Calculations on Fm-3m Co2FeAl(100) on Fm-3m NaBr(100) with r2SCAN+rVV10 yield a shortest distance across of 2.83 Å and an interface dipole of 1.57 eV.
With r2SCAN+rVV10, we obtain for cubic Cu15Si4 (110)/cubic Li3Sb (110) a shortest distance across of 2.51 Å and an interface dipole of 0.56 eV.
With r2SCAN+rVV10, we obtain for hexagonal Be (0001)/tetragonal Cu2HgSiTe4 (001) a shortest distance across of 2.16 Å and an interface dipole of 0.817 eV.
Calculations on cubic Ag (111)/monoclinic ZnWO4 (010) with r2SCAN+rVV10 yield a shortest distance across of 2.47 Å and an interface dipole of 0.170 eV.
Calculations on orthorhombic Ag3Sn (100)/rhombohedral Bi2Te3 (0001) with r2SCAN+rVV10 yield a shortest distance across of 2.92 Å.
Calculations on Fm-3m MnSe(100) on Fd-3m C(100) with r2SCAN+rVV10 yield a shortest distance across of 1.99 Å.
With r2SCAN+rVV10, we obtain for hexagonal Zn (0001)/hexagonal GaN (10-10) a shortest distance across of 1.96 Å and an interface dipole of -0.12 eV.
Calculations on cubic TaN (100)/hexagonal BN (0001), lattice match 2 with r2SCAN+rVV10 yield a shortest distance across of 3.05 Å and an interface dipole of 0.733 eV.
Calculations on orthorhombic Zr3AlN (001)/cubic HfO2 (111) with r2SCAN+rVV10 yield a shortest distance across of 2.17 Å and an interface dipole of 0.34 eV.
With r2SCAN+rVV10, we obtain for orthorhombic Pt2Ge3 (100)/orthorhombic NiSi (011) a shortest distance across of 2.26 Å and a contact potential of -0.0429 eV.
Calculations on rhombohedral Ga2O3 (01-12)/cubic Ca2Ta2O7 (100) with r2SCAN+rVV10 yield a shortest distance across of 1.84 Å and an interface dipole of -0.482 eV.
With r2SCAN+rVV10, we obtain for Pmc21 InGaN2(010) [wurtzite (10-10)] on P3221 SiO2(10-10) a shortest distance across of 1.76 Å.
Calculations on cubic Nb3Au (111)/rhombohedral Bi2Te3 (0001) with r2SCAN+rVV10 yield a shortest distance across of 2.86 Å.
Calculations on SiC (100) (F-43m)/cubic Ge (100), lattice match 2 with r2SCAN+rVV10 yield a shortest distance across of 1.99 Å.
With r2SCAN+rVV10, we obtain for tetragonal TaP (001)/orthorhombic Cu2MgSiSe4 (010), lattice match 3 a shortest distance across of 2.50 Å.
With r2SCAN+rVV10, we obtain for tetragonal Y2BiO2 (101)/cubic Ar (100) a shortest distance across of 3.17 Å and an interface dipole of 0.540 eV.